DFT results

r²SCAN predicts that Ti₃C₂P (P6₃/mmc, no. 194) has a volume of the unit cell (Z = 2) of 141.0 Å³.